Calculated properties

Compound  Symmetry  Case  Theory  Remark  Debye temperature from elastic constants [K]  measured
TaV2Cr4Mo  Pmmm, #47  -  DFT-PBEsol  -  429.9  -
TlBiS2  R3m, #160  -  DFT-PBEsol  -  177.8  -
Ni5Al6  Immm, #71  -  DFT-r2SCAN  -  551.6  -
Ba2Cu2BiAs  P-6m2  1 + 1 superlattice  PET-MAD-S 1.6 (machine-learned potential)  -  219.5  -
AlB2-type TaB2  P6/mmm  -  DFT-PBEsol  doubtful  655.7  Debye temperature 545 K
MgAg2GeSSe3  Cm, #8  -  DFT-PBEsol  -  200.2  -
MnCr2S4  P-1  -  PET-OMat-S (machine-learned potential)  doubtful  383.6  -
BiSb6As  R3m, #160  -  DFT-PBEsol  -  204.1  -
UPt2In  Fm-3m, #225  -  DFT-PBEsol  not the ground state  155.4  -
Mg2YSbO6  R-3  -  DFT-PBEsol  -  586.8  -